Crystal & Symmetry & Case & Theory & Remark & Result \\
\hline
SnMg₂Ba & P4/nmm & - & r2SCAN & - & ρ_calc 4.12 g/cm³; E_compound − E_competing phases 12 meV per atom; cohesive energy 2.69 eV/atom; electronic DOS g(EF) 0.15 per eV per atom \\
RuB₃₁N₃₂ & Imm2 & - & r2SCAN+rVV10 & - & ρ_calc 2.53 g/cm³; cohesive energy 6.80 eV/atom \\
La₅BaTe₈ & I4̄ & - & r2SCAN & - & ρ_calc 6.495 g/cm³; average nearest-neighbor distance 3.273 angstrom; lattice parameter along the a axis 9.838 angstrom; cell length c 9.789 angstrom; average Te-site bond length (9 nearest neighbors) 3.516 angstrom \\
Sr2Mo2O5 & Pbam & - & r2SCAN & - & ρ_calc 5.42 g/cm³; E_compound − E_competing phases 196 meV per atom; cohesive energy 5.57 eV/atom; electronic DOS g(EF) 0.11 per eV per atom \\
glassy HfO2-Ta2O5 (molar ratio 95.3:4.7) & - & - & r2SCAN+rVV10 & a learned potential made the glass & volumetric mass density 9.337 g/cm³; modulus of elasticity 148.745 GPa; mean cation coordination number 6.456; average bond length d_avg 2.098 angstrom; E_form -3.659 eV/atom \\
NaPrTe2 & I4/mcm & - & r2SCAN+rVV10 & - & ρ_calc 5.95 g/cm³; E_compound − E_competing phases 253 meV per atom \\
La2LuScO6 & P21/c & - & HSE06 & - & ρ_calc 7.063 g/cm³; average nearest-neighbor distance 2.174 angstrom; lattice parameter along the a axis 5.734 angstrom; b 5.907 angstrom; cell length c 10.02 angstrom; β (conventional cell) 124.7 deg \\
Fe₀.₆₈B₀.₁₃P₀.₁₉ amorphous alloy & - & - & r2SCAN & a learned potential made the glass & density d 6.88 g/cm³ \\
amorphous B35Fe35Ni30 & - & - & r2SCAN & a learned potential made the glass & density d 7.37 g/cm³ \\
CuCd₄O₄H₃Cl₄ & P3m1 & - & r2SCAN+rVV10 & - & ρ_calc 4.89 g/cm³; E_compound − E_competing phases 56 meV per atom; cohesive energy 3.28 eV/atom \\
Ti₉Sc₈ZnN₁₈ & R3m & - & r2SCAN & - & ρ_calc 4.95 g/cm³; E_compound − E_competing phases 16 meV per atom; cohesive energy 6.45 eV/atom; electronic DOS g(EF) 0.30 per eV per atom \\
amorphous Ge56Ti44 oxide & - & - & r2SCAN+rVV10 & a learned potential made the glass & volumetric mass density 3.822 g/cm³; modulus of elasticity 69.143 GPa; mean cation coordination number 4.588; average bond length d_avg 1.820 angstrom; E_form -2.391 eV/atom \\
MoTiZn₂N₄ & P3̄m1 & - & r2SCAN & - & ρ_calc 6.62 g/cm³; E_compound − E_competing phases 92 meV per atom; cohesive energy 4.74 eV/atom; electronic DOS g(EF) 0.12 per eV per atom \\
GaAg₄ & P2₁/m & - & r2SCAN & - & ρ_calc 9.81 g/cm³; E_compound − E_competing phases 17 meV per atom; cohesive energy 2.86 eV/atom; electronic DOS g(EF) 0.26 per eV per atom \\
a-Al₀.₅₇Si₀.₃₆Y₀.₀₇O₁.₆₈ & - & - & r2SCAN+rVV10 & a learned potential made the glass & density d 2.96 g/cm³ \\
CuTaMoO6 & C2 & no spin & r2SCAN & - & ρ_calc 6.82 g/cm³; cohesive energy 5.97 eV/atom \\